When BaYPdSe₃ (P2₁/m) is calculated with r2SCAN+rVV10, the principal EFG component Vzz at the Ba site is -3.62 ×10²¹ V/m², the Ba-site field-gradient asymmetry parameter is 0.82, the abs(CQ) for Ba is 20.6 MHz, the max. NQR freq. (Ba) is 11.4 MHz, the principal EFG component Vzz at the Y site is 1.60 ×10²¹ V/m² and the Y-site field-gradient asymmetry parameter is 0.24.